Calculated properties

When Zr2Fe2Zn in Immm is calculated with r2SCAN, the energy above the hull (EAH) is 180 meV/atom, the cohesion energy is 4.50 eV/atom, the density of states at the Fermi energy is 0.80 per eV per atom, the γ_bare is 9.45 mJ/(mol K²) and the density is 7.22 g cm⁻³.
When trigonal Ca2 Sb2 Sr1 in P-3m1, #164 is calculated with r²SCAN+rVV10, the CV,m at 50 K is 55.0 J/(mol K), the CV,m at 100 K is 95.0 J/(mol K), the CV,m at 200 K is 115.5 J/(mol K), the CV,m at 298 K is 120.5 J/(mol K), the CV,m at 600 K is 123.5 J/(mol K) and the CV,m at 1000 K is 124.5 J/(mol K).
When orthorhombic In1 Ir2 Sc6 in Immm, #71 is calculated with r2SCAN, the energy above the hull (EAH) is 42 meV/atom, the cohesion energy is 5.23 eV/atom, the density of states at the Fermi energy is 0.99 per eV per atom, the γ_bare is 21.06 mJ/(mol K²), the density is 6.61 g cm⁻³ and the heat of formation with spin-orbit effects included is -0.694 eV/atom.
When hexagonal Au3 Rh2 Y3 in P-62m, #189 is calculated with PBEsol+DMFT, the γ is 8.544 mJ/(mol K²).
We ran r2SCAN on tetragonal Mg4 Pt15 Zr1 in P4/mmm, #123 and found that its energy above the hull (EAH) is 5 meV/atom, its cohesion energy is 5.62 eV/atom, its density of states at the Fermi energy is 0.82 per eV per atom, its γ_bare is 38.6 mJ/(mol K²), its density is 16.82 g cm⁻³ and its heat of formation with spin-orbit effects included is -0.701 eV/atom.
We ran r2SCAN on tetragonal Sc3 Zn2 in P4/mmm, #123 and found that its energy above the hull (EAH) is 29 meV/atom, its cohesion energy is 3.32 eV/atom, its density of states at the Fermi energy is 0.80 per eV per atom, its γ_bare is 9.40 mJ/(mol K²) and its density is 4.44 g cm⁻³.
We ran r2SCAN on trigonal Ba3 O9 Sb2 Zn1 in P-3m1, #164 and found that its CV,m at 50 K is 61 J/(mol K), its CV,m at 100 K is 158 J/(mol K), its CV,m at 200 K is 261 J/(mol K), its CV,m at 298 K is 309 J/(mol K), its CV,m at 600 K is 354 J/(mol K) and its CV,m at 1000 K is 366 J/(mol K).
We ran r²SCAN+U on tetragonal Ba2 Cu1 Hg1 O5 Tl1 in I4mm, #107 and found that its energy above the hull (EAH) is 78 meV/atom, its density of states at the Fermi energy is 0.16 per eV per atom, its γ_bare is 3.8 mJ/(mol K²), its density is 7.77 g cm⁻³ and its heat of formation with spin-orbit effects included is -1.599 eV/atom.